When SrAu2 (Imma) is calculated with r2SCAN, the enthalpy of formation is -0.79 eV atom⁻¹.
When ZrSe2 (zirconium diselenide) (P4/nmm) is calculated with r2SCAN, the enthalpy of formation is -1.26 eV atom⁻¹.
We ran r2SCAN on the (1 1 0) Zn20Ru2Y surface (Fd-3m) (terminated by 4.5 Zn (out of 5 Zn) over 2 Zn and, on the other side, terminated by 0.5 Zn (out of 5 Zn) over YRuZn5, 5 Zn and 2 Zn) and found that its mean surface energy γ is 1.40 J m⁻² and its mean tensile surface stress averaged over in-plane directions is 1.0 N/m.
When Ta2CSn (R-3m) is calculated with HSE06, the lowest q = 0 optical phonon frequency ν_opt (minus sign if imaginary) is 68.45 cm^-1.
When interstitial Hf in Hf7ZrO16 (P1) is calculated with r2SCAN with HSE06 band edges, the 300 K emission peak width (FWHM) for capture of a VBM hole by the +3 charge state is 0.70 eV.
When NbOIBrCl (C2) is calculated with r2SCAN+rVV10, the principal EFG component V_zz at the Br site is 15.6 ×10²¹ V/m², the bromine electric field gradient (EFG) asymmetry parameter is 0.92, the modulus of the bromine nuclear quadrupole coupling e²Qq/h is 116 MHz, the highest Br NQR frequency is 65.9 MHz, the principal EFG component V_zz at the Cl site is -11.2 ×10²¹ V/m² and the chlorine electric field gradient (EFG) asymmetry parameter is 0.37.
When a neutral P-on-B antisite in LaCo2BP (I4mm) (25-atom cell, from the pure elements) is calculated with WC (remark: doubtful: it includes the strain energy of another functional's geometry), the defect formation enthalpy ΔH_f is -1.23 eV.
When PdIr2Mg6 (P-3m1) is calculated with r2SCAN, the unscreened free-electron (Drude) plasma energy is 4.80 eV, the lowest of the three principal unscreened plasma energies is 4.20 eV, the energy of the lowest-lying plasmon is 14.27 eV, the −ε′/ε″ (633 nm) is 0.54, the total solar absorptance of an opaque surface is 37 % and the VLT (10 nm film) is 33 %.
We ran Boltzmann equation in PET-MAD, on a structure that the potential relaxed and DFT didn't on ZnCu2O2 (P41212) (temperature: 300) and found that its mean lattice thermal conductivity κ_L at 300 K (BTE, machine learning potential) is 4.38 W/mK, its κ_ph at 300 K along the most thermally conductive direction, from the BTE using a machine learning potential (MLP) is 4.89 W/mK, its lattice contribution to the thermal conductivity at 300 K, minimized over direction (Boltzmann equation, ML interatomic potential) is 4.12 W/mK, its max-to-min anisotropy ratio of the phonon thermal conductivity at 300 K from BTE calculations with a machine-learned force field is 1.19, its κ_L,avg (300 K, isotopically pure, BTE, MLIP) is 4.44 W/mK and its avg. phonon linewidth/frequency (300 K, BTE, ML potential) is 1.30 %.
We ran PET-OMAD-S (machine-learned potential) on Sn3Ag4Au2 (P-1) and found that its polycrystalline shear modulus in the Voigt-Reuss-Hill approximation is 16.74 GPa, its modulus of elasticity (Hill average) is 47.04 GPa, its Poisson's ratio from the Hill-averaged bulk and shear moduli is 0.405, its polycrystalline longitudinal elastic wave velocity v_l is 3.070 km s⁻¹, its v_t (polycrystal) is 1.228 km s⁻¹ and its Debye temperature from elastic wave velocities is 153.5 K.
When La2VPt3Ge4 (P-4m2) is calculated with r2SCAN, the net magnetization is 0.00 Bohr magnetons per atom.
We ran r2SCAN + spin-orbit coupling on holes in MgSc2HfN4 (P2/m) (remark: The undoped crystal's own electrons and holes change the coefficient by 10 μV/K or more up to 10¹⁸ per cm³ at 300 K, up to 10²⁰ at 600 K and up to 10²⁰ at 900 K, and the second set's often at heavier doping and lower temperature too. Those values, of which some even have their sign reversed, hang on the gap, and on giving electrons and holes the same relaxation time. r2SCAN usually makes a gap too narrow. HSE06 gives these bands a gap of 0.72 eV) and found that its maximum PF/τ at 300 K with a Seebeck coefficient of at least 100 μV/K in magnitude is 8.5 ×10¹⁰ W/(m K² s).
We ran r2SCAN on SnCuSr (P63/mmc) and found that its elastic constant C33 is 60.62 GPa, its elastic constant C44 is 25.14 GPa, its Poisson's ratio from the Hill-averaged bulk and shear moduli is 0.320, its polycrystalline longitudinal elastic wave velocity v_l is 3.706 km s⁻¹, its v_t (polycrystal) is 1.909 km s⁻¹ and its Debye temperature from elastic wave velocities is 211.5 K.
When Rb2GeS3 (C2/m) (for T = 300 K) is calculated with r2SCAN+rVV10, the phonon thermal conductivity in the a direction inside one 100 nm grain is 0.53 W/mK, the intragranular κ_lat along the b axis (grain size 100 nm) is 0.78 W/mK and the c-axis lattice thermal conductivity of a single 100 nm grain is 0.47 W/mK.
We ran HSE06+D3(BJ) on Nb substituting for Ta in TaPtSe3Te (Cm) (25% Nb) and found that its mean density of states in a window of roughly ±0.4 eV centred on E_F is 0.362 states/eV per atom.
We ran r2SCAN on cubic barium sulfate and found that its net magnetization is 0.00 Bohr magnetons per atom.
We ran r2SCAN on Ag2Ca6N (P21/c) and found that its rigidity modulus is 14.0 GPa, its elastic modulus (E) is 36.6 GPa, its Poisson's ratio (μ) is 0.30, its density ρ is 3.07 g/cc, its modulus of hydrostatic compression is 30.8 GPa and its universal elastic anisotropy (A_U) is 0.80.
When Cu3Ni4Ti2 (P-3m1) is calculated with r2SCAN, the unscreened free-electron (Drude) plasma energy is 3.19 eV, the lowest of the three principal unscreened plasma energies is 2.56 eV, the energy of the lowest-lying plasmon is 13.98 eV, the total solar absorptance of an opaque surface is 39 %, the VLT (10 nm film) is 17 % and the width of the hyperbolic frequency range is 0.00 eV.
We ran r2SCAN + spin-orbit coupling on BiCu3O2(SeO3)2Br (Pmmn) and found that its Br orbital moment for magnetization along the c axis is 0.004 Bohr magnetons and its orbital magnetic moment of bromine with spins along the b axis is 0.003 Bohr magnetons.
We ran r2SCAN on FeNi4SiTe2 (R3m) and found that its net magnetization is 0.00 Bohr magnetons per atom.
When ordered PbSnTe0.5S0.5Se (Cm) (superlattice with 2/2 periodicity) is calculated with r2SCAN+rVV10, the density ρ is 7.001 g/cc, the avg. NN distance r_NN is 2.775 Å, the lattice parameter a is 14.91 Å, the lattice parameter b is 4.268 Å, the length of lattice vector c is 15.09 Å and the β angle of the conventional unit cell is 106.7 °.
When ordered Sn0.5Ge2Si0.5N4 (R3m) is calculated with HISS, the theoretical band gap is 3.44 eV.
We ran r2SCAN shifted to the HSE06 gap on Rb2MgH3F (Immm) and found that its refractive index extrapolated to infinite wavelength is 1.63, its ion-clamped dielectric constant is 2.67, its RI at 589 nm is 1.67, its birefringence Δn at long wavelengths is 0.052, its birefringence at 589 nm is 0.062 and its Abbe number V_d is 28.
We ran r2SCAN on In3Pt2TiSc2 (Amm2) and found that its DOS(E_F) (with SOC) is 0.44 per eV per atom.